r2SCAN meta-GGA predicts that Hf2Ge2AsTe in P4mm, No. 99 has a B0 of 108 GPa.

r2SCAN meta-GGA gives Na2MnIr2S6 in C2/m, No. 12 a valence-band separation Ev1 − Ev2 within the VBM spin channel of 0.01 eV.

r2SCAN+rVV10 predicts that BaCeAg2Br8 in P-1 has a conduction-band density-of-states effective mass of 32 m₀, an effective density of states in the conduction band at 300 K of 4.5e+21 cm^-3, a gap to the next-higher conduction band of 0.09 eV, a mh of 2.9 m₀, a hole DOS effective mass of 4.9 m₀ and a NV (300 K) of 2.7e+20 cm^-3.

r2SCAN meta-GGA predicts that Ir2NbAl in P4/mmm, No. 123 has an ωp (E ∥ a) of 6.8 eV and a c-axis plasma frequency of 6.9 eV.

r2SCAN meta-GGA predicts that ZnGeF6 in R-3 (at 300 K) has a frequency ω at which the normalized cumulative κL of 100 nm grains reaches 50% of 70 cm-1 and a frequency ω at which the normalized cumulative κL of 100 nm grains reaches 90% of 178 cm-1.

r2SCAN+rVV10 with HSE06 band edges gives Re_W in ordered W0.5Mo0.5Se2 in Cmm2, No. 35 (in the growth regime where the defect forms most readily) a ΔHf (EF = E_VBM + Eg/2) of 0.63 eV.

r2SCAN meta-GGA gives the H_i-Vac_Ga complex in monoclinic Ga2O3 (remark: v_Ga–H_i can rearrange into a lower defect; the host may rearrange around v_Ga(-2); v_Ga can rearrange into a lower defect) an association energy for (Vac_Ga–H_i)^-1 from Vac_Ga^-2 + H_i^+1 (positive if bound) of 2.38 eV.

r2SCAN meta-GGA predicts that BaNi2Cu in R3m, No. 160 has an unscreened free-electron (Drude) plasma energy of 4.26 eV, a lowest unscreened intraband plasma energy over electric-field directions of 2.40 eV, a lowest volume plasmon energy Ep of 6.92 eV, a quasi-static Q_LSPR (−ε1/ε2) at 633 nm of 0.05, a solar absorptance of an opaque sample of 45 % and a visible light transmission (VLT) through a 10 nm film of 31 %.

HSE06 hybrid DFT predicts that O_i in ZrMo2O8 in C2/m, No. 12 has a zero-phonon line for electron capture in charge state +1 of 2.80 eV, a Franck-Condon shift dFC for capture of an electron by a center of charge +1 of 1.79 eV, a mean phonon energy Eph for capture of an electron by the +1 charge state of 79 meV, a configuration-coordinate crossing-point barrier for electron capture by the +1 charge state of 0.14 eV, a vertical emission energy for radiative electron capture by the +1 state of 1.01 eV and a spectral width of the emission at T = 300 K (e⁻ capture, initial q = +1) of 0.93 eV.

r2SCAN meta-GGA predicts that CoSi4 in I4/mmm has a main component Vzz of the EFG tensor at Co of 2.46 ×10²¹ V/m², an EFG asymmetry (Co) of 0.00, a size of the Co NMR quadrupolar coupling CQ of 25.0 MHz, a highest Co NQR frequency of 5.35 MHz, a main component Vzz of the EFG tensor at Si of 3.59 ×10²¹ V/m² and an EFG asymmetry (Si) of 0.06.

r2SCAN meta-GGA predicts that La2Pd3Ge2 in C2/m, No. 12 has a modulus of rigidity of 33.3 GPa, an E-modulus of 89.7 GPa, a Poisson ratio (ν) of 0.35, a density of 8.51 g cm⁻³, a bulk modulus under hydrostatic loading of 96.7 GPa and a universal anisotropy factor AU of 0.93.

r2SCAN shifted to the HSE06 gap predicts that NaLiReF6 in P-31c, No. 163 has a static refractive index n(0) of 1.50, an electronic part of the relative permittivity (εel) of 2.24, a real refractive index (589 nm) of 1.51, a zero-frequency electronic birefringence Δn(0) of 0.027, a birefringence (λ = 589 nm) of 0.028 and an Abbe's number of 70.